{"formula": "cubic Li1 Ru1 Si1 V1", "sg": "No. 216", "case": "using the LiTaRuSi cell parameters", "xc": "r2SCAN0", "calculated band-gap energy [eV]": 1.87}
{"formula": "monoclinic Ce1 Cl8 Cs1 Pb2", "sg": "No. 10", "xc": "HSE06", "calculated band-gap energy [eV]": 3.98}